First-principles data

* LaAgAl2Si (space group Imm2): DFT (r2SCAN) unscreened free-electron (Drude) plasma energy 2.87 eV, minimum unscreened plasma energy over polarizations 2.75 eV, energy of the lowest plasmon mode 14.00 eV, solar absorptivity of the opaque material 43 %, VLT (10 nm film) 22 %, energy width ΔE of the hyperbolic window 0.00 eV
* GaP (gallium phosphide), O_{P}–H_{i}: DFT (r2SCAN) (remark: at or just beyond a band edge in HSE06) (2-/0) level relative to the valence band maximum 1.92 eV